Calculations on crystalline W3MoC4 on amorphous ZrO2 with 4.5 O/nm² between them with r²SCAN with HSE06 band edges (remark: a learned potential made the glass; doubtful) yield a ΦBp of 2.97 eV.
Calculations on TiTa2Si3C6 (P3m1, No. 156) (biaxially strained by +1% in the (11-20) plane) with PBEsol+DMFT yield a maximum dynamically screened moment of a d shell in the paramagnetic state of 0.077 μ_B, a max. d-shell μ_inst of 1.464 μ_B and a m*/m_band of 1.023.
Calculations on a defect pair of vanadium on the Si site and Al on the Si site in 4H-silicon carbide (P6_3mc, No. 186) with r²SCAN yield an Eb for Al_Si^- + V_Si^+ ⇌ (Al_Si–V_Si)^0 (positive = bound) of 0.60 eV, an Eb for Al_Si^- + V_Si^0 ⇌ (Al_Si–V_Si)^- (positive = bound) of 0.14 eV and an Eb for Al_Si^- + V_Si^- ⇌ (Al_Si–V_Si)^2- (positive = bound) of -0.46 eV.
Calculations on CoCdLi2F6 (R3, No. 146) with r²SCAN+U yield a paramagnetic Curie temperature θp of -0.43 K.
With r²SCAN, we obtain for Ni4La3Si2 (C2/m, No. 12) a shortest Ni–Si bond length of 2.29 Å and a shortest La–Ni bond length of 2.86 Å.
Calculations on Pt6FeTa (P4/mmm, No. 123) with r²SCAN yield an atomization energy per atom with SOC of 5.91 eV atom⁻¹.
With r²SCAN, we obtain for Cu2Mg2CaSi2 (R-3m, No. 166) a resistivity × MFP, worst axis of 34.2 ×10⁻¹⁶ Ω m².
Calculations on Tl2Li5 (R-3m, No. 166) with r²SCAN yield a thallium 6s occupation number per atom of 1.5, a barycentre of the filled part of the Tl 6s band referenced to the Fermi energy of -6.59 eV, a thallium 6p occupation number per atom of 2.9 and a barycentre of the filled part of the Tl 6p band referenced to the Fermi energy of -1.38 eV.
With r²SCAN, we obtain for Ni4SrB4 (P4_2/n, No. 86) a Vzz at the Sr nucleus of 10.6 ×10²¹ V/m², an EFG asymmetry parameter η at the Sr site of 0.00, an absolute value of eQV_zz/h at the strontium nucleus of 78.0 MHz, a highest pure quadrupole resonance frequency of strontium of 13.0 MHz, a Vzz at the Ni nucleus of 1.69 ×10²¹ V/m² and an EFG asymmetry parameter η at the Ni site of 0.79.
Calculations on CrCsF3 (I4/mcm, No. 140) with r²SCAN+U yield an energy above the convex hull of 41 meV atom⁻¹ and a volumetric mass density of 4.76 g/cc.
With r²SCAN and r²SCAN+rVV10, we obtain for DyTlTe2 (R-3m, No. 166) an optical dielectric constant of 9.03, a phonon contribution to the static permittivity of 11.4, an optical index n of 3.00, a n_max − n_min of 0.086, an optical reflectivity at photon energies below Eg of 0.251 and an αe of 23.6 Å³ per formula unit.
With r²SCAN+rVV10, we obtain for Tl2GeSe3 (P-1) an energy above the convex hull of 0.0 meV atom⁻¹, a cohesion energy of 3.24 eV atom⁻¹, a volumetric mass density of 6.86 g/cc and a formation energy with SOC of -0.385 eV atom⁻¹. Measurements on Tl2GeSe3 (P-1) find a density of 6.81 g/cm³ (triclinic, X-ray density).
With HSE, we obtain for the (010) surface of LiReO4 (P-1) (ending in half a plane of O over LiO (out of Li2ReO2), Re, O and O, from the bulk band edges) a surface ionisation energy of 9.26 eV.
With r²SCAN, we obtain for Mg41Ce5 (I4/m, No. 87) a smallest magnesium–magnesium separation d_min of 2.87 Å and a shortest Ce–Mg bond length of 3.42 Å.
Calculations on CuTaTi (P4/nmm, No. 129) (pressure: 9 GPa) with HISS yield a theoretical band gap of 0.00 eV.
Calculations on γ-barium metaphosphate (600 K) with r²SCAN yield a phonon thermal conductivity in the a direction inside one 100 nm grain of 0.65 W/m·K, an intragranular κ_lat along the b axis (grain size 100 nm) of 1.1 W/m·K and a lattice thermal conductivity κL of an individual 100 nm crystallite along the c axis of 0.73 W/m·K.